Q: What does GGA-PBE give for zinc-blende InP (F-43m)?
A: The volume of the conventional unit cell (Z = 4) is 211.6 Å³.

Task: estimate the GGA-PBE result for MgTe (Pm-3n).
Answer: volume of the conventional unit cell 512.3 Å³, number of formula units Z 6 and volume per atom 42.69 Å³

Task: estimate the SevenNet-0 (machine-learned potential) result for Pb2BeSTe2 (I4/mmm).
Answer: volume of the conventional unit cell (12 atoms) 369.3 Å³

Q: What does r²SCAN give for YAgTe2 (P-421m)?
A: The volume of the conventional unit cell (Z = 2) is 239.3 Å³ and the volume per atom is 29.91 Å³.

Task: estimate the r²SCAN result for brannerite-type ZnV2O6 (C2/m).
Answer: volume of the conventional unit cell (18 atoms) 200.3 Å³ and volume per atom 11.13 Å³

Task: estimate the r2SCAN+D3(BJ) result for Ge2O3H2 (R-3).
Answer: volume of the conventional unit cell (hexagonal axes, Z = 12) 1088 Å³

Q: What does LDA give for CaZnPH (P63mc)?
A: The volume of the conventional unit cell (8 atoms) is 124.7 Å³.

Q: What does r2SCAN50 give for K6AgAuO2 (P-6m2)?
A: The volume of the conventional unit cell (10 atoms) is 331.9 Å³ and the volume per atom is 33.19 Å³.

Q: What does r²SCAN give for Ac2Ti2O5S2 (I4/mmm)?
A: The volume of the conventional unit cell is 377.1 Å³, the number of atoms in the cell is 22 and the volume per atom is 17.14 Å³.

Task: estimate the r2SCAN+U result for Fe9O10 (P-1).
Answer: volume of the conventional unit cell 204.4 Å³ and number of atoms in the cell 19

Q: What does HSE give for AgCu (R-3m)?
A: The volume of the conventional unit cell (hexagonal axes, Z = 3) is 90.50 Å³.

Task: estimate the r²SCAN result for KCuTiSe3 (P21/m).
Answer: volume of the conventional unit cell (12 atoms) 281.4 Å³